Simulation summary

PBEsol predicts that ordered Zn0.25Cd0.375Hg0.375Se0.25Te0.75 [P1, triclinic] has an energy of formation of -0.3 eV/atom. LDA gives Al3Ga3InP7 [R3m, rhombohedral] (remark: doubtful: it includes the strain energy of another functional's geometry) an energy of formation of -0.5 eV/atom. r²SCAN predicts that SnWTaHf [Pm, monoclinic] (remark: doubtful: it includes the strain energy of another functional's geometry) has an energy of mixing from HfW2Sn and HfTa2Sn in the P21/m structure of -40.05 meV/atom. r²SCAN gives Bi4Mg5Ca [P-3m1, trigonal] a net moment of 0.0 μB/atom. r²SCAN predicts that Ta2MnSrN4 [Cmcm, orthorhombic] has a quadrupole coupling size (Mn) of 23.8 MHz, a highest NQR line (Mn) of 6.81 MHz, a field gradient Vzz (Ta) of -14.3 ×10²¹ V/m², a field gradient's asymmetry (Ta) of 0.14, a quadrupole coupling size (Ta) of 1097 MHz and a highest NQR line (Ta) of 235 MHz. rVV10 predicts that an ultrathin sheet of Ta2BSe2 [R-3m, rhombohedral] (layer number N = 1) has a cleavage energy of 0.5 J/m2. r²SCAN with HSE06 band edges gives Te vacancy in Ag6W3O8(TeO3)4 [C2/c] (site 8f at 0.23 0.37 0.65) a unpaired electrons (charge +1) of 1, a unpaired electrons (charge 0) of 0.00, a unpaired electrons (charge -1) of 1, a unpaired electrons (charge -2) of 0.00, a unpaired electrons (charge -3) of 1 and a unpaired electrons (charge -4) of 0.00. r²SCAN + spin-orbit coupling gives electrons in Ge4SeS3 [Pm] (remark: The undoped crystal's own electrons and holes change the coefficient by 10 μV/K or more up to 10¹⁸ per cm³ at 900 K, and the second set's often at heavier doping and lower temperature too. Those values hang on the gap, and on giving electrons and holes the same relaxation time. r2SCAN usually makes a gap too narrow. HSE06 gives these bands a gap of 1.05 eV) a highest power factor over relaxation time (300 K) of 8.1 ×10¹⁰ W/(m K² s), a highest power factor over relaxation time (600 K) of 26 ×10¹⁰ W/(m K² s) and a highest power factor over relaxation time (900 K) of 51 ×10¹⁰ W/(m K² s). r²SCAN predicts that OsBiSrO6 [P-31c, trigonal] has a calculated whole band gap of the insulating spin of 1.38 eV. r²SCAN+rVV10 predicts that NiFr2Po2 [Immm, orthorhombic] has a calculated band gap of 0.5 eV. r²SCAN predicts that NaLaHfO4 [P4/nmm] (on the lattice of NaLaTiO4) has a lowest optical phonon at the zone centre (negative if imaginary) of -45.90 cm⁻¹, a mean electronic relative permittivity of 3.815, a long-wavelength refractive index (mean over directions) of 1.953 and a birefringence (extraordinary less ordinary index) of -0.033. r²SCAN gives radium fluoride [Fm-3m, cubic] (at a temperature of 300 K) a median free path (heat carriers) of 64 nm, a median speed (heat carriers) of 1.8 km/s and a median lifetime (heat carriers) of 25 ps.